DFT results

Ti2V2N3 (No. 12) by DFT-PBEsol -> volume of the unit cell (Z = 2) 139.6 Å³
B20 CoSi by DFT-PBE -> volume of the unit cell 86.90 Å³, number of formula units Z 4
Sr3CaN2Cl2 (R-3m) by DFT-PBEsol -> volume of the unit cell (hexagonal axes) 1022 Å³, number of atoms in the cell 48
Co5Pd (P4/mmm) by EAM (force field) -> volume of the unit cell 71.31 Å³, number of formula units Z 1, volume per atom 11.88 Å³
alpha-quartz-type GaAsO4 (P3121) by DFT (r2SCAN) -> volume of the unit cell 247.7 Å³, number of formula units Z 3
face-centered cubic Ar by rVV10 -> volume of the unit cell (4 atoms) 137.1 Å³, volume per atom 34.27 Å³
chalcopyrite CuBS2 by hybrid DFT (HSE06) -> volume of the unit cell (16 atoms) 225.9 Å³
CuRhSnS4 (Imma) by hybrid DFT (HSE06) -> volume of the unit cell (Z = 4) 523.6 Å³
Nb (No. 225) by AM05 -> volume of the unit cell 73.17 Å³, number of atoms in the cell 4
Li9V5Si2O16 (P-1) by r²SCAN+U -> volume of the unit cell 272.0 Å³, number of formula units Z 1
HgCd4SeTe4 (No. 160) by DFT-PBEsol -> volume of the unit cell (hexagonal axes) 989.3 Å³, number of formula units Z 3, volume per atom 32.98 Å³
Cu2HfSe3 (No. 12) by DFT (r2SCAN) -> volume of the unit cell 501.4 Å³, number of atoms in the cell 24, volume per atom 20.89 Å³